Computed values

monoclinic B2PSb in C2/m was studied in HSE12s, where its lowest optical phonon at the zone centre (negative if imaginary) equals -229.4 cm⁻¹.
monoclinic Ba2CuMo2F14 in C2/c was studied in r2SCAN+U, where its electron density of states mass equals 11 m_e, its effective density of conduction states at 300 K equals 9.1e+20 per cm³, its distance to the next conduction band of its spin equals 0.00 eV, its distance to the conduction bottom of the other spin equals 1.32 eV, its hole density of states mass equals 17 m_e and its effective density of valence states at 300 K equals 1.8e+21 per cm³.
orthorhombic HfTi2C in Cmmm was studied in r2SCAN, where its quadrupole coupling size (Ti) equals 41.4 MHz, its highest NQR line (Ti) equals 8.79 MHz, its field gradient Vzz (C) equals 0.79 ×10²¹ V/m² and its field gradient's asymmetry (C) equals 0.12.
Within r2SCAN with HSE06 band edges, interstitial Cu in monoclinic ZrO2 in P21/c (remark: further charges may be stable) is found to have a zero phonon line (electron capture at charge +2) of 2.84 eV, a relaxation energy (electron capture at charge +2) of 1.24 eV, a mean phonon energy (electron capture at charge +2) of 53 meV, a classical barrier to nonradiative capture (electron capture at charge +2) of 0.52 eV, an emission peak if radiative (electron capture at charge +2) of 1.60 eV and an emission width at 300 K (electron capture at charge +2) of 0.69 eV.
orthorhombic NaCd2GaF8 in Cmmm was studied in HSE06, where its theoretical least direct gap equals 5.99 eV and its theoretical band gap with spin-orbit coupling equals 5.97 eV.
Electrons in Cu3NbSe2S2 in Cmm2 was studied in r2SCAN with spin–orbit coupling, where its Seebeck coefficient at 300 K (doping 1e+18 per cm³) equals -612 μV/K, its Seebeck coefficient at 300 K (doping 1e+19 per cm³) equals -415 μV/K, its Seebeck coefficient at 300 K (doping 1e+20 per cm³) equals -224 μV/K and its Seebeck coefficient at 300 K (doping 1e+21 per cm³) equals -76 μV/K.
hexagonal SrAs2O6 in P6_3/mcm was studied in r2SCAN, where its shear modulus equals 62.5 GPa, its Young's modulus equals 161 GPa, its Poisson ratio equals 0.29, its density equals 4.94 g/cm³, its hydrostatic bulk modulus equals 117 GPa and its universal anisotropy index equals 0.82.
rhombohedral Sc2TeSe in R3m was studied in PET-OMAD-S (machine-learned potential), where its elastic constant C44 equals 61.37 GPa, its highest zone-centre vibration of the computed cell equals 258.5 cm⁻¹, its Poisson's ratio (Hill average) equals 0.245, its longitudinal speed of sound in a polycrystal equals 5.000 km/s, its transverse speed of sound in a polycrystal equals 2.905 km/s and its elastic Debye temperature equals 343.2 K.
Mobile holes (h⁺) in tetragonal CaAgScF6 in P4_2nm was studied in r2SCAN with spin–orbit coupling (remark: The holes are so heavy that they may hop rather than move in bands, which the calculation assumes), where its Seebeck coefficient at 300 K (doping 1e+18 per cm³) equals 815 μV/K, its Seebeck coefficient at 300 K (doping 1e+19 per cm³) equals 616 μV/K, its Seebeck coefficient at 300 K (doping 1e+20 per cm³) equals 417 μV/K and its Seebeck coefficient at 300 K (doping 1e+21 per cm³) equals 213 μV/K.
Within r2SCAN, cubic Hf6PtSn in Pm-3 (remark: metallic, and in good metals electrons carry most of the heat) is found to have a bulk over shear modulus of 2.33, a longitudinal sound speed of 3.80 km/s, a transverse sound speed of 1.98 km/s, a mean sound speed of 2.22 km/s, a Debye temperature of 242 K and a minimum lattice thermal conductivity of 0.58 W/(m K).
CrTi6O12 in P-1 was studied in r2SCAN+U, where its highest phonon frequency equals 745 cm-1, its highest longitudinal phonon frequency at gamma equals 741 cm-1, its mean phonon frequency equals 393 cm-1, its Debye temperature of the mean phonon frequency equals 754 K, its widest phonon gap equals 0 cm-1 and its zero point energy equals 73.1 meV/atom.
Within PET-OMat-S (machine-learned potential), tetragonal ScIrGa5 in P4/mmm is found to have a lowest optical phonon at the zone centre (negative if imaginary) of 83.43 cm⁻¹.